hybrid DFT (HSE06) gives ordered In0.25Ga0.75As (Pm, No. 6) an As-site bond length averaged over the 4 nearest neighbours of 2.509 Å.